## rhombohedral CaYAsSe (space group R3m)
r²SCAN + spin-orbit coupling results
r2SCAN-calculated gap including spin-orbit effects: 0.71 eV

## C4H2Cl2N2 (space group P21/c)
r²SCAN + spin-orbit coupling results
r2SCAN-calculated gap including spin-orbit effects: 3.93 eV

## monoclinic Cu2Ga2Se3S (space group C2)
r²SCAN + spin-orbit coupling results
r2SCAN-calculated gap including spin-orbit effects: 0.72 eV
observed: CuGaS0.5Se1.5 (alloy, I-42d): optical gap 1.67 eV (absorption)

## monoclinic Rb2BaO2 (rubidium barium oxide) (space group P2_1/c)
r²SCAN + spin-orbit coupling results
r2SCAN-calculated gap including spin-orbit effects: 2.07 eV

## monoclinic C8H7Br2NO (space group P2_1/c)
r²SCAN + spin-orbit coupling results
r2SCAN-calculated gap including spin-orbit effects: 2.22 eV

## tetragonal SrLa2Sc2O7 (strontium lanthanum scandium oxide) (space group I4/mmm)
r²SCAN + spin-orbit coupling results
r2SCAN-calculated gap including spin-orbit effects: 3.87 eV

## monoclinic Fr2HgPo2 (space group C2/m)
r²SCAN + spin-orbit coupling results
r2SCAN-calculated gap including spin-orbit effects: 0.77 eV

## C13H13N3OS (space group P21)
r²SCAN + spin-orbit coupling results
r2SCAN-calculated gap including spin-orbit effects: 2.33 eV

## CuGaI3Cl (space group P1)
r²SCAN + spin-orbit coupling results
r2SCAN-calculated gap including spin-orbit effects: 2.06 eV

## C19H16N4S (space group P-1)
r²SCAN + spin-orbit coupling results
r2SCAN-calculated gap including spin-orbit effects: 1.74 eV

## FrGaSe2 (space group C2/c)
r²SCAN + spin-orbit coupling results
r2SCAN-calculated gap including spin-orbit effects: 2.93 eV

## orthorhombic AgCuHgI4 (silver copper mercury iodide) (space group P222)
r²SCAN + spin-orbit coupling results
r2SCAN-calculated gap including spin-orbit effects: 0.76 eV

## C15H19ClN2Pd (space group P-1)
r²SCAN + spin-orbit coupling results
r2SCAN-calculated gap including spin-orbit effects: 2.31 eV

## C13H12N4O4 (space group P21)
r²SCAN + spin-orbit coupling results
r2SCAN-calculated gap including spin-orbit effects: 2.17 eV

## monoclinic C8H13NO3S (space group P2_1)
r²SCAN + spin-orbit coupling results
r2SCAN-calculated gap including spin-orbit effects: 4.12 eV

## monoclinic CsBC2F8 (space group P2_1/m)
r²SCAN + spin-orbit coupling results
r2SCAN-calculated gap including spin-orbit effects: 7.30 eV